Co2Ti3Ge4 [C2/m] by HSE06 → unit cell volume 259.2 Å³, number of atoms in the cell 18
WSn$_{2}$ [Fddd, no. 70] by r2SCAN → unit cell volume (48 atoms) 1003 Å³
MnNiTe$_{2}$O$_{8}$ [P$\bar{3}$m1, no. 164] by PBEsol → unit cell volume 158.4 Å³, number of formula units Z 1
strontium gallium aluminum selenide SrGaAlSe4 [P4/nbm] by r2SCAN → unit cell volume (14 atoms) 379.5 Å³
B6N5P [Cm] by MACE-MPA-0 (machine-learned potential) → unit cell volume 166.6 Å³, number of formula units Z 2
rock salt lanthanum monotelluride by TM → unit cell volume 265.4 Å³, number of atoms in the cell 8
TiW$_{2}$B$_{6}$ [R$\bar{3}$m, no. 166] by PBEsol → unit cell volume (hexagonal axes) 231.2 Å³, number of atoms in the cell 27
CsCl-type cobalt monosilicide [Pm$\bar{3}$m, no. 221] by rMS-RPBEl → unit cell volume (Z = 1) 21.33 Å³